Calculated properties

Fm-3m Ag(100) on Fm-3m BaO(100), fit 2 was studied in r2SCAN+rVV10 (remark: this method failed a lab check: work of separation), where its work of separation equals 0.729 J/m². R-3m B13C2(01-12) on I4/mmm TiH2(101) was studied in r2SCAN+rVV10, where its work of separation equals 2.97 J/m², its shortest distance across equals 1.21 Å and its contact potential equals 0.84 eV. Within r2SCAN+rVV10, C2/m TaSb2(001) on Fm-3m Ag(111), fit 2 is found to have a work of separation of 2.06 J/m², a shortest distance across of 2.74 Å and a contact potential of -0.670 eV. P-6m2 ZrTe(10-10) on Pbam PbZrO3(001) was studied in r2SCAN+rVV10 (remark: this method failed a lab check: work of separation), where its work of separation equals 0.371 J/m². Within r2SCAN+rVV10, P63/mmc Nb2AlC(0001) on Pnma YCuS2(100) (remark: this method failed a lab check: work of separation) is found to have a work of separation of 2.20 J/m². the TiN (001)–Ta2C (01−11) interface was studied in r2SCAN+rVV10, where its work of separation equals 2.90 J/m², its work of adhesion (at most twice the metal's surface energy) equals 2.90 J/m², its contact angle equals 51.3 degrees and its spacing equals 2.11 Å. bcc K (100) grown on tetragonal LiOH (001) was studied in r2SCAN+rVV10 (remark: this method failed a lab check: work of separation), where its work of separation equals 0.215 J/m². orthorhombic HfSi (110) grown on tetragonal InGaP2 (001) [zincblende (100)] was studied in r2SCAN+rVV10 (remark: this method failed a lab check: work of separation), where its work of separation equals 1.78 J/m².